Simulation summary

r²SCAN predicts that tetragonal MoTiN (P4/nmm) has an interband contribution to ε_2 at 0.5 eV of 47, an interband contribution to ε_2 at 0.75 eV of 24, an interband contribution to ε_2 at 1 eV of 25, an interband contribution to ε_2 at 1.25 eV of 33, an interband contribution to ε_2 at 1.5 eV of 30 and an interband contribution to ε_2 at 2 eV of 29.
r²SCAN gives the (001) surface plane of orthorhombic GaInZnO4 (Cmcm) (terminated by a half-occupied layer of InO2 over ZnGaO2, from the bulk band edges) an E_vac − E_CBM of 4.49 eV.